Computed values

crystal	symmetry	theory	result
La4As2N2Se	C2/m	r2SCAN+rVV10	energy above the hull (EAH) 96 meV per atom; cohesive energy 5.63 eV per atom; D(EF) 0.04 per eV per atom; Sommerfeld parameter γ from the bare DOS at EF 0.90 mJ/(mol K²); crystallographic density Dx 5.48 g cm⁻³
Ca2Ir2In3Al	Cm, no. 8	DFT-r2SCAN	energy above the hull (EAH) 99 meV per atom; cohesive energy 4.25 eV per atom; D(EF) 0.49 per eV per atom; Sommerfeld parameter γ from the bare DOS at EF 9.20 mJ/(mol K²); crystallographic density Dx 8.01 g cm⁻³; SOC-corrected formation energy -0.587 eV per atom
Rb4CaF5	I4/m, no. 87	DFT-r2SCAN	energy above the hull (EAH) 41 meV per atom; cohesive energy 3.91 eV per atom; D(EF) 0.12 per eV per atom; Sommerfeld parameter γ from the bare DOS at EF 2.8 mJ/(mol K²); crystallographic density Dx 3.13 g cm⁻³
SrSc4Al5	P4/mmm, no. 123	DFT-r2SCAN	energy above the hull (EAH) 65 meV per atom; cohesive energy 3.97 eV per atom; D(EF) 0.42 per eV per atom; Sommerfeld parameter γ from the bare DOS at EF 9.9 mJ/(mol K²); crystallographic density Dx 3.17 g cm⁻³
BaFeGaAl2	P4/mmm, no. 123	DFT-r2SCAN	energy above the hull (EAH) 165 meV per atom; cohesive energy 3.55 eV per atom; D(EF) 0.30 per eV per atom; Sommerfeld parameter γ from the bare DOS at EF 3.55 mJ/(mol K²); crystallographic density Dx 4.97 g cm⁻³
TiMoRe	Cmcm, no. 63	DFT-r2SCAN	energy above the hull (EAH) 0.0 meV per atom; cohesive energy 6.32 eV per atom; D(EF) 0.42 per eV per atom; Sommerfeld parameter γ from the bare DOS at EF 3.00 mJ/(mol K²); crystallographic density Dx 11.97 g cm⁻³; SOC-corrected formation energy -0.351 eV per atom
La3Ni8Cu	R3m, no. 160	DFT-r2SCAN	energy above the hull (EAH) 43 meV per atom; cohesive energy 4.62 eV per atom; D(EF) 0.53 per eV per atom; Sommerfeld parameter γ from the bare DOS at EF 14.9 mJ/(mol K²); crystallographic density Dx 8.71 g cm⁻³
SrCa2In2Ge	Cmcm	DFT-r2SCAN	energy above the hull (EAH) 60 meV per atom; cohesive energy 3.05 eV per atom; D(EF) 0.36 per eV per atom; Sommerfeld parameter γ from the bare DOS at EF 5.04 mJ/(mol K²); crystallographic density Dx 4.27 g cm⁻³